r2SCAN predicts that LaCrO4Cl [C2/m] has a shortest Cr–O bond length of 1.61 Å, a shortest La–O bond length of 2.47 Å and a shortest La–Cl bond length of 2.83 Å.

HSE06 predicts that Bi2S6O21 [P-1] has a computed electronic band gap of 5.95 eV.

r2SCAN predicts that Sr2Ag4ZnSn3 [P-4m2] has a N_4d(E_F) of Sr in states/(eV·Sr atom) of 0.61, a N_4d(E_F) of Ag in states/(eV·Ag atom) of 0.072, a N_3d(E_F) of Zn in states/(eV·Zn atom) of 0.005, a N_5s(E_F) of Sn in states/(eV·Sn atom) of 0.039 and a N_5p(E_F) of Sn in states/(eV·Sn atom) of 0.62.

r2SCAN predicts that ZnGaAs3 [Pnn2] has a computed electronic band gap of 1.14 eV.

r2SCAN gives W6B4C [Pbam] an absorption cross section per unit volume of a small sphere in water from 400 to 700 nm of 10 μm²/μm³ and an absorption cross section per unit volume of a small sphere in water from 700 to 1350 nm of 3.0 μm²/μm³.

r2SCAN predicts that SrMgZn [P21/c] has a free-carrier plasma frequency of 3.21 eV, a √⟨v_F²⟩ of 4.20 ×10⁵ m/s, a resistivity–mean free path product (ρλ) of 21.8 ×10⁻¹⁶ Ω m², a minimum plasma frequency of 2.66 eV, a max. plasma freq. of 3.78 eV and a best-axis ρλ of 16.6 ×10⁻¹⁶ Ω m².

r2SCAN gives Ba4AgZn3 [Pmm2] an elastic stiffness C44 of 8.8 GPa, an elastic stiffness C55 of 9.6 GPa and an elastic stiffness C66 of 1.4 GPa.

Boltzmann equation in r2SCAN predicts that AgCu2VSe4 [P-42m] (temperature: 300) has an isotropic average of the lattice thermal conductivity tensor at room temperature (Boltzmann transport, r2SCAN meta-GGA) of 3.50 W/m·K, a 300 K lattice thermal conductivity (LTC) in the lowest-κ direction from r2SCAN Boltzmann transport calculations of 2.54 W/m·K, a ratio of largest to smallest principal lattice thermal conductivity at room temperature from the phonon Boltzmann equation at the r²SCAN level of 1.57, an average phonon broadening relative to mode frequency at room temperature from the BTE with the r2SCAN functional of 2.20 % and an off-diagonal fraction κ_OD/κ_L at room temperature (BTE, r2SCAN) of 1.58 %.

r2SCAN predicts that LiCaAlH6 [P-31c] has a computed electronic band gap of 3.27 eV.

r2SCAN gives Mg2Ag6Ga [P42/mnm] a width of the hyperbolic region of 0.00 eV and an average interband contribution to Im(ε) in the 800–2500 nm range of 45.

r2SCAN gives CaPd3In2 [P63/mmc] a DOS(E_F) of 0.39 per eV per atom.

r2SCAN+rVV10 with HSE06 band edges predicts that a terbium dopant on a copper site in Cu2ZrTe3 [C2/m] (4i site at (0.05, 0, 0.15), under the growth conditions most favorable for the defect) (remark: further charges may be stable) has a formation energy (E_F = E_g/2) of 2.48 eV.

r2SCAN predicts that the (11-1) facet of W24N47Cl [C2] (remark: may be polar) has a surface formation energy of 1.54 J/m2.

HSE06 predicts that SrMnIrO6 [P312] has a computed direct gap E_g^dir of 2.03 eV.

r2SCAN gives Pr3Pt2 [R-3] a Fermi-level density of states g(E_F) in the presence of SOC of 0.88 per eV per atom.

r2SCAN predicts that HfNbCAs [P-3m1] has a mean Hf Bader volume of 12.5 Å³, a mean Nb Bader volume of 12.6 Å³, a mean C Bader volume of 13.4 Å³ and a mean As Bader volume of 21.6 Å³.

r2SCAN+rVV10 with HSE06 band edges predicts that a bromine dopant on a selenium site in Hg2P2Se6 [C2/c] (8f lattice site located at 0.21, 0.11, 0.16) has a full width at half maximum of the emission band at room temperature for hole capture at charge -1 of 0.40 eV.

r2SCAN gives copper(II) pyrovanadate (Cu2V2O7) [P-1] an energy above the convex hull of 6 meV/atom, an atomization energy per atom of 5.25 eV per atom and a density of 4.24 g/cm³. Experimentally, Cu2V2O7 (β (ziesite), C2/c) has a density of 3.86 g/cm³ (measured specific gravity, synthetic).

r2SCAN gives Mg [I4/mmm] a free-carrier plasma frequency of 8.18 eV, a √⟨v_F²⟩ of 12.1 ×10⁵ m/s, a resistivity–mean free path product (ρλ) of 9.29 ×10⁻¹⁶ Ω m², a minimum plasma frequency of 7.87 eV, a max. plasma freq. of 8.33 eV and a best-axis ρλ of 9.05 ×10⁻¹⁶ Ω m².

r2SCAN predicts that RhAg3Cu4 [I4/mmm] has an electronic density of states near the Fermi level (within about 0.2 eV) of 0.311 states/eV per atom, a VRH shear modulus G of 29.28 GPa, a VRH Young's modulus of 82.19 GPa, a stiffness matrix element C11 of 217.3 GPa, a stiffness matrix element C12 of 72.43 GPa and a stiffness matrix element C13 of 141.9 GPa.

r2SCAN+rVV10 predicts that Au2Sb2Te [Cmc21] has a computed electronic band gap of 0.00 eV.

r2SCAN+rVV10 gives BaGa2Se2S2 [Cccm] (temperature: 300 K) a cubic force at classical thermal amplitudes (% of harmonic) of 19, a 4ph percentage of the scattering rate of heat-carrying modes of 8 and a tunnelling contribution as a percentage of thermal conductivity of 4.

r2SCAN gives calcium titanium oxide (CaTiO3) [Cmcm] (remark: has imaginary modes) a largest imaginary phonon frequency of -118 cm⁻¹ and a high-frequency edge of the phonon DOS of 834 cm⁻¹.

r2SCAN+rVV10 predicts that CsCdAmTe3 [Cmcm] has a formation energy per atom of -1.16 eV per atom.